First-principles data

## orthorhombic CuAlGeS$_4$ in No. 74
r2SCAN results
magnetic moment: 0.00 μB per formula unit